Computed values

When Ba2BiNbO6 (C2/m, monoclinic) is calculated with r2SCAN, the second-order elastic constant C46 is -1.9 GPa. When Cu4ZnIn (F-43m, cubic) is calculated with r2SCAN, the second-order elastic constant C11 is 159 GPa, the second-order elastic constant C12 is 109 GPa and the second-order elastic constant C44 is 37.1 GPa. We ran r2SCAN on V5S8 (C2/m, monoclinic) and found that its second-order elastic constant C11 is 116 GPa, its second-order elastic constant C12 is 37.0 GPa, its second-order elastic constant C13 is 36.2 GPa, its second-order elastic constant C22 is 149 GPa, its second-order elastic constant C23 is 34.9 GPa and its second-order elastic constant C33 is 161 GPa. When SnS (Cmc21, orthorhombic) is calculated with r2SCAN+rVV10 and r2SCAN, the second-order elastic constant C44 is 18.5 GPa, the second-order elastic constant C55 is 38.0 GPa and the second-order elastic constant C66 is 21.0 GPa. We ran r2SCAN on MnZr2S4 (C2/m, monoclinic) and found that its second-order elastic constant C46 is -11.6 GPa. We ran r2SCAN on MnFeRuAs (F-43m) and found that its second-order elastic constant C11 is 241 GPa, its second-order elastic constant C12 is 141 GPa and its second-order elastic constant C44 is 81.8 GPa. When Ca2IrH5 (I4mm, tetragonal) is calculated with r2SCAN, the second-order elastic constant C11 is 103 GPa, the second-order elastic constant C12 is 36.6 GPa, the second-order elastic constant C13 is 26.9 GPa, the second-order elastic constant C33 is 117 GPa, the second-order elastic constant C44 is 37.1 GPa and the second-order elastic constant C66 is 51.4 GPa. We ran r2SCAN on Mg2Pd2In3 (C2/m) and found that its second-order elastic constant C44 is 41.3 GPa, its second-order elastic constant C55 is 32.9 GPa, its second-order elastic constant C66 is 21.3 GPa, its second-order elastic constant C15 is -4.1 GPa, its second-order elastic constant C25 is 2.1 GPa and its second-order elastic constant C35 is 22.0 GPa. We ran r2SCAN on CrMn2Co (Fm-3m, cubic) and found that its second-order elastic constant C11 is 170 GPa, its second-order elastic constant C12 is 84.3 GPa and its second-order elastic constant C44 is 121 GPa. When CaAuZn2Ga (Imm2) is calculated with r2SCAN, the second-order elastic constant C11 is 87.9 GPa, the second-order elastic constant C12 is 54.2 GPa, the second-order elastic constant C13 is 69.9 GPa, the second-order elastic constant C22 is 90.0 GPa, the second-order elastic constant C23 is 66.5 GPa and the second-order elastic constant C33 is 105 GPa. We ran r2SCAN on Rb2ScSi4O10F (I4/m, tetragonal) and found that its second-order elastic constant C11 is 193 GPa, its second-order elastic constant C12 is 67.5 GPa, its second-order elastic constant C13 is 26.5 GPa, its second-order elastic constant C33 is 135 GPa, its second-order elastic constant C44 is 42.5 GPa and its second-order elastic constant C66 is 20.3 GPa. We ran r2SCAN on Ca4Bi6O13 (Amm2, orthorhombic) and found that its second-order elastic constant C11 is 137 GPa, its second-order elastic constant C12 is 36.2 GPa, its second-order elastic constant C13 is 51.0 GPa, its second-order elastic constant C22 is 88.5 GPa, its second-order elastic constant C23 is 33.1 GPa and its second-order elastic constant C33 is 132 GPa. We ran r2SCAN+rVV10 on SrYAgTe3 (P21/m, monoclinic) and found that its second-order elastic constant C46 is -0.3 GPa. We ran r2SCAN on cristobalite-type BAsO4 (I-4) and found that its second-order elastic constant C16 is 0.1 GPa. We ran r2SCAN on ZrGe3 (Cmcm, orthorhombic) and found that its second-order elastic constant C11 is 182 GPa, its second-order elastic constant C12 is 54.5 GPa, its second-order elastic constant C13 is 80.1 GPa, its second-order elastic constant C22 is 208 GPa, its second-order elastic constant C23 is 57.8 GPa and its second-order elastic constant C33 is 194 GPa. We ran r2SCAN on ordered Ta0.5Nb0.5P (Imm2, orthorhombic) and found that its second-order elastic constant C11 is 362 GPa, its second-order elastic constant C12 is 157 GPa, its second-order elastic constant C13 is 131 GPa, its second-order elastic constant C22 is 365 GPa, its second-order elastic constant C23 is 130 GPa and its second-order elastic constant C33 is 296 GPa.